Simulation summary

formula & symmetry & method & result \\
\hline
MgSn3N & Pm-3m & MS0 & volume of the conventional unit cell 106.7 Å³; number of atoms in the cell 5 \\
hcp Rh & P63/mmc & MACE-MPA-0 (machine-learned potential) & conventional cell volume (2 atoms) 28.13 Å³ \\
Mg$_{4}$SiGe & R-3m, rhombohedral & r2SCAN+D3(BJ) & volume of the conventional unit cell (hexagonal axes, 18 atoms) 376.0 Å³; volume per atom 20.89 Å³ \\
TiMo$_{6}$ & R-3m, rhombohedral & PET-OMat-S (machine-learned potential) & volume of the conventional unit cell (hexagonal axes, Z = 3) 330.8 Å³ \\
CsNaLa$_{2}$O$_{4}$ & Pm, monoclinic & r2SCAN+rVV10 & conventional cell volume 159.8 Å³; number of atoms in the cell 8; volume per atom 19.97 Å³ \\
MgIn$_{2}$Te$_{4}$ & I-4, tetragonal & GGA-PBEsol & unit cell volume 483.1 Å³; number of atoms in the cell 14; volume per atom 34.51 Å³ \\
InSnBi & Pnma, orthorhombic & r2SCAN+rVV10 & cell volume (12 atoms) 349.2 Å³; volume per atom 29.10 Å³ \\
LuBi2O4Cl & P4/mmm & PET-OMat-S+D3(BJ) (machine-learned potential) & cell volume (8 atoms) 129.3 Å³ \\
rhombohedral BiAlO$_{3}$ & R3c, rhombohedral & GGA-PBEsol & unit cell volume (hexagonal axes) 329.9 Å³; number of atoms in the cell 30 \\
KLaGeO4 & Pnma & r2SCAN+rVV10 & unit cell volume (Z = 4) 471.0 Å³ \\
zinc-blende AlAs & F-43m, cubic & GGA-PBE & unit cell volume 188.4 Å³; number of atoms in the cell 8; volume per atom 23.55 Å³ \\
SrHfO$_{3}$ & Cmcm, orthorhombic & HSE & unit-cell volume 270.1 Å³; number of atoms in the cell 20 \\
Cs2SnBr5Cl & I4mm & GGA-PBEsol & unit cell volume (Z = 2) 620.2 Å³ \\
La$_{2}$Ru$_{3}$Ni & R-3m, rhombohedral & r²SCAN & unit-cell volume (hexagonal axes) 327.8 Å³; number of formula units Z 3; volume per atom 18.21 Å³ \\
alpha-Sn & - & AM05 & unit-cell volume 282.7 Å³; number of atoms in the cell 8; volume per atom 35.34 Å³ \\
niningerite (MgS) & - & BLYP & unit cell volume (Z = 4) 150.4 Å³; volume per atom 18.80 Å³ \\